According to PET-OMat-S (machine-learned potential), SrZn2N2 (space group P2/m) has a cell volume of 76.60 Å³ and a number of formula units Z of 1.
At the vdW-DF3-opt1 level, Hf$_{2}$PtS$_{4}$Se$_{2}$ (space group P3m1, no. 156) shows a unit cell volume (Z = 1) of 194.3 Å³.